## NiPt(CN)6 (Fm-3m)
r2SCAN results
net spin moment: 0.00 μB per atom

## hexagonal NaBaPdH3 (P63/mmc, No. 194)
r2SCAN results
NN Pd–H separation: 1.73 Å
NN Na–H separation: 2.33 Å
NN Ba–Pd separation: 3.03 Å

## wurtzite-derived Zn3MoN4, at a temperature of 300 K
r2SCAN results
phononic part of the thermal conductivity: 31 W/(m K)
kL (no isotope scattering): 34 W/(m K)
lattice thermal conductivity at a grain size of 100 nm: 12 W/(m K)
phonon thermal diffusivity: 12 mm²/s
volumetric heat capacity at constant volume: 2.58 MJ/(m³ K)
heat-capacity-weighted anharmonic phonon linewidth as a percentage of frequency: 1.1

## monoclinic Cd2HgZnSe4 (Cm, No. 8), biaxially strained by -1.6% in the (001) plane
r2SCAN results
lowest zone-center optical phonon frequency (negative if imaginary): 20.03 cm^-1

## rhombohedral Na7USe6 (R3, No. 146)
r2SCAN+rVV10 results
calculated Eg (direct): 1.38 eV
calculated Eg (with SOC): 1.16 eV

## Ba2ScBi2 (Ibam)
r2SCAN+rVV10 results
N(EF) with SOC: 0.25 per eV per atom

## La2O3(110) [Ia-3] on top of BaTiO3(110) [P4mm]
r2SCAN+rVV10 results
interfacial work of separation: 1.62 J/m^2
minimum distance across the interface d_min: 1.90 Å
interfacial dipole energy: -2.03 eV

## orthorhombic La2ScSi2 (Immm, No. 71)
PBEsol results
remark: without LO-TO splitting
ω_max(Γ): 312 cm^-1

## hexagonal BaCo2Ga9 (P6/mmm, No. 191), neutral Ga monovacancy (V_Ga) (2-fold site), 24-atom host supercell
HSE06 results
D(E) averaged from about 0.4 eV below to about 0.4 eV above EF: 0.315 states/eV per atom

## perovskite KMgF3 (Pm-3m, No. 221), Ba dopant on a K site (Ba_K), growth conditions most conducive to defect formation
r2SCAN with HSE06 band edges results
remark: further charges may be stable
energy of defect formation with the Fermi level at the gap centre: -2.19 eV

## monoclinic BaCF (C2/m, No. 12), under biaxial strain of +2.4% in the (001) plane, other dimensions fixed
DD-RSH-CAM results
calculated smallest direct gap: 6.864 eV

## zinc-blende BeSe (F-43m, No. 216)
r2SCAN results
B/G: 1.40
longitudinal sound velocity: 6.05 km/s
sound velocity vT (shear mode): 3.66 km/s
average sound velocity: 4.05 km/s
Debye temperature: 467 K
minimum phonon thermal conductivity: 1.1 W/(m K)

## trigonal BaSnTeO6 (P312, No. 149)
r2SCAN results
average Ba Bader charge: 1.72 e
average Sn Bader charge: 2.56 e
average Te Bader charge: 3.40 e
average O Bader charge: -1.28 e

## LaCuS3 (R-3c)
MACE-MPA-0 (machine-learned potential) results
K0: 91 GPa

## tetragonal ScMn2Ga4 (I4/mmm, No. 139)
HSE06 results
D(E) averaged from about 0.2 eV below to about 0.2 eV above EF: 0.439 states/eV per atom
spin polarisation near the Fermi level: -3.67 %
largest atomic spin magnetic moment: 4.049 μB

## monoclinic Sr2Hf3O8 (C2/m, No. 12), at a temperature of 300 K
r2SCAN results
median phonon mean free path for heat conduction: 73 nm
median group speed of heat-conducting phonon modes: 2.6 km/s
median phonon lifetime (heat-carrying modes): 25 ps